compound; space group; theory; bulk modulus B [GPa]
CrScMgS4; Imma; DFT (r2SCAN); 80
MoB2O6; Cm; DFT (r2SCAN); 30
CaMgPt2Al; I-4m2; DFT (r2SCAN); 98
SnPtPd4; Cmmm; DFT (r2SCAN); 183
Cr6SrS8; R-3; DFT (r2SCAN); 57
Ag2GeS3; Cc; DFT (r2SCAN); 56
CuRh4La2P3; P-4m2; DFT (r2SCAN); 162
Al2Zn2Ba; I4/mmm; DFT (r2SCAN); 52
AuCu4Tb; F-43m; DFT (r2SCAN); 133
Bi4Pd3Sr3; I-43d; r2SCAN+rVV10; 56
Ta2VC3; P-3m1; DFT (PBEsol); 331
AuYBa; P4/nmm; DFT (r2SCAN); 35
Tc2MoV8; C2/m; DFT (r2SCAN); 226
CaAgAsO4; Cmcm; DFT (r2SCAN); 96
CaIrPdGe2; I-4m2; DFT (r2SCAN); 107
BiHfSc; P4/nmm; DFT (PBEsol); 85
Ga2CoMn; P4/mmm; DFT (r2SCAN); 117
PbZrO4; I41/a; r2SCAN+rVV10; 178
V2Ru; I4/mmm; DFT (r2SCAN); 252
Ni2Ge; P-62m; DFT (r2SCAN); 181
hexagonal Laves phase Ru2Sc; -; DFT (r2SCAN); 204
SnP2Se3S3; R3; r2SCAN+rVV10; 23
Y3Al3Sn2; Cmcm; DFT (r2SCAN); 71
Ti2MnSr3O9; P-3m1; r2SCAN+U; 188